Within r2SCAN with HSE06 band edges, Si_Ga in cubic Ba₂GaNbO₆ (space group No. 225) (under the most favorable growth conditions for the defect) (remark: further charges may be stable) is found to have a formation energy E_f of the defect with charge +1 for a Fermi level at the top of the valence band of -1.23 eV and a formation energy E_f of the defect with charge 0 for a Fermi level at the top of the valence band of 2.82 eV.